Computed values

1. Zr3Ni4Zn2 [C2/m]: MACE-MPA-0 (machine-learned potential) bulk modulus B0 117 GPa
2. Zr3FeSi3 [C2/m]: DFT-r2SCAN volume scaling exponent of the magnetic moment 2.25, K 147 GPa
3. Sr2SiF8 [C2/m], ε_[001] = +2%, uniaxial: DFT (LDA) atomic volume 14 Å³ per atom
4. Ba2CoTiO6 [C2/m]: r²SCAN+U electron effective mass along b 20 m₀, electron effective mass at 5° from the normal to the bc plane 46 m₀